With PBEsol+SOC, we obtain for TiPd4 (space group I4/m) an electronic DOS in a window of about ±0.2 eV centered on the Fermi energy of 1.006 states/eV per atom.

Calculations on Al1 Pt1 Y2 (space group Amm2) with HSE03 yield a computed energy gap of 0.00 eV.

Calculations on a neutral vacant carbon site in C1 N2 Ti6 (space group P42/mnm) (C-rich) with r²SCAN yield a ΔEf without atomic relaxation of 2.65 eV and a total magnetic moment change ΔM of 0.0 Bohr magnetons.

Calculations on CmO2 (space group Fm-3m) with r²SCAN yield a ⟨q_Bader⟩(Cm) of 2.34 e and an average partial charge on oxygen by Bader partitioning of -1.17 e.

Calculations on Al1 Ti2 Zn1 (space group P4/mmm) with r²SCAN yield a Ti local moment of 0.79 Bohr magnetons.

With PBEsol, we obtain for F1 Te1 Y1 (space group P63/mmc) a V/N of 23.8 Å³ per atom.

With r2SCAN + SOC, we obtain for holes in BaSrCu2Se2F2 (space group P4mm) a maximum PF/τ at 300 K of 11 ×10¹⁰ W/(m K² s), a maximum PF/τ at 600 K of 25 ×10¹⁰ W/(m K² s) and a maximum PF/τ at 900 K of 35 ×10¹⁰ W/(m K² s).

Calculations on Al2 Mg2 Se5 (space group P-3m1) with full matrix elements in PBEsol, on HSE06's bands yield a hole mobility μh (full matrix elements) of 23 cm²/(V s).